DFT results

compound, space group, case, method, remark, result
Au5In9Sn, Cm, "Pd replacing Au (Pd_Au) (site 1 of 5), 1-in-15 replacement", OFR2, doubtful: it includes the strain energy of another functional's geometry, substitution energy -0.48 eV
PdSeO3, P21/m, -, r2SCAN+rVV10, -, energy above hull 5 meV/atom; cohesive energy 3.84 eV/atom; density 5.16 g/cm³
CsFe(HPO4)F2, C2221, -, r2SCAN+U, -, elastic constant (C44) 26.1 GPa; elastic constant (C55) 34.5 GPa; elastic constant (C66) 20.8 GPa
Mg2Sc2Cu, I4/mmm, -0.5% uniaxial strain along [100], hybrid DFT (HSE06), -, volume 20.9 Å³ per atom
Zr2RuIn, P4/mmm, at 4 GPa, PET-OMAD-S (machine-learned potential), -, volume 18.8 Å³ per atom
chalcostibite copper antimony disulphide, -, -, r2SCAN+rVV10 and r2SCAN, -, hole Frohlich coupling 1.58; hole polaron binding 36 meV; hole polaron mass 4.3 m_e; mean longitudinal polar phonon 23 meV
Cd5ZnSSe5, R3, -, HSE12s, -, volume 27.3 Å³ per atom
NiAsTe4, P2/m, -, r2SCAN+rVV10, -, quadrupole coupling size (As) 30.9 MHz; highest NQR line (As) 15.5 MHz
MAX-phase Zr2InN(0001) on an α-BiTaO4(010) substrate, -, -, r2SCAN+rVV10 with HSE06 band edges, this method failed a lab check: a barrier's change between two metals on one substrate, electron barrier 1.07 eV; hole barrier 3.14 eV
ordered Mg1.5Cd0.5Ag, P4/mmm, -, SCAN, "doubtful: the k-mesh, or the interpolation on it, may be too coarse", density of states within about 0.2 eV of the Fermi level 0.263 states/eV per atom
Ti5WAl2, I4/mmm, -, DFT (r2SCAN), -, states at the Fermi level per eV per atom of its element (Ti 3d) 0.51; states at the Fermi level per eV per atom of its element (W 5d) 0.20; states at the Fermi level per eV per atom of its element (Al 3p) 0.22
Ru4NiAl5, C2/m, keeping the Ru4NiSi5 lattice, DFT (PBEsol), -, elastic Debye temperature 594.1 K
K2In2As3, P21/c, -, r2SCAN+rVV10, -, formation energy -0.57 eV per atom
CdZnTe2, P-4m2, -, r2SCAN and r2SCAN+rVV10, -, electronic permittivity 7.69; ionic permittivity 2.82; refractive index 2.77; birefringence 0.009; reflectance below the gap 0.221; electronic polarisability 20.6 Å³ per formula unit
Ac(OH)3, P63/m, -, DFT (r2SCAN), -, energy above hull 0.0 meV/atom; cohesive energy 4.82 eV/atom; density 5.86 g/cm³; formation energy with spin-orbit coupling -2.091 eV/atom
YAu3In, Pmmn, -, DFT (r2SCAN), -, field gradient Vzz (Y) -8.73 ×10²¹ V/m²; field gradient's asymmetry (Y) 0.61; field gradient Vzz (In) -12.1 ×10²¹ V/m²; field gradient's asymmetry (In) 0.39; quadrupole coupling size (In) 225 MHz; highest NQR line (In) 37.1 MHz
PmSmY2N4, P2/m, -, hybrid DFT (HSE06), 4f levels left out, theoretical band gap 0.81 eV
C6H18N2O10Te2V2, P21/c, -, r2SCAN+U+rVV10, -, "electrons per atom (filled shells, Te 5p) 1.8; band centre from the valence band top (filled shells, Te 5p) -4.06 eV"
AgMg2AlTe4, I-42m, -, r2SCAN+rVV10, -, energy above hull 6 meV/atom; cohesive energy 3.28 eV/atom; density 4.53 g/cm³; formation energy with spin-orbit coupling -0.698 eV/atom
In4Sn3O12, P-1, -, DFT (r2SCAN), -, mean Bader basin volume (In) 11.7 Å³; mean Bader basin volume (Sn) 10.3 Å³; mean Bader basin volume (O) 12.8 Å³
TlCdFBr2, P21/m, +0.5% isotropic strain within the (001) plane, rVV10, -, lowest optical phonon at the zone centre (negative if imaginary) 34.52 cm⁻¹
Ca2HgSi, Fm-3m, -, DFT (r2SCAN), -, lowest optical phonon at the zone centre (negative if imaginary) 84.81 cm⁻¹
Rb4ZnH6, Cm, -, DFT (r2SCAN), -, hole mass (at 4° from c) 2.8 m_e; hole mass (along b) 4.7 m_e; hole mass (at 4° from the normal to the bc plane) 7.1 m_e
KZnCrF6, P-31c, -, r2SCAN with spin–orbit coupling, -, magnetic anisotropy constant 0.021 MJ/m³; magnetic anisotropy energy 0.018 meV per magnetic atom; spin magnetisation 0.26 T
PdAu3Cu2In3 (10-10), P-62m, t_film = 19.8 Å, hybrid DFT (HSE06), -, theoretical band gap 0.00 eV
TlAlSiO4, Pnma, "interstitial H atom (H_i), growth conditions most conducive to defect formation", r2SCAN with HSE06 band edges, -, formation energy with Fermi level in mid gap 0.19 eV
Sc4SbN3, P63/mmc, -, hybrid DFT (HSE06), -, theoretical band gap 0.00 eV
Ti3Pd4In2, P-3m1, -, PBEsol+DMFT, -, largest lasting moment of a d shell in the paramagnet 0.381 μB; largest instantaneous moment of a d shell 1.694 μB; mass enhancement of the quasiparticles 1.284
CaSrBiAsO6, R3, -, HSE06+BSE, -, binding energy of the lowest direct exciton 0.404 eV; energy of the lowest bright exciton 3.486 eV; refractive index at 589 nm with excitons 2.339
Sr2CoOsO6, P-1, -, r2SCAN+U, -, "sizes of spin moments (with spin-orbit coupling, Co) 2.61 μB; sizes of spin moments (with spin-orbit coupling, Os) 0.79 μB"
BaSr2Mg2Cu2P4, P-3, -, hybrid DFT (HSE06), -, theoretical band gap 1.01 eV
Ca5As3, P63/mcm, -, r2SCAN+rVV10, -, percent change of axes for 1 percent of volume (a) 0.21; percent change of axes for 1 percent of volume (c) 0.58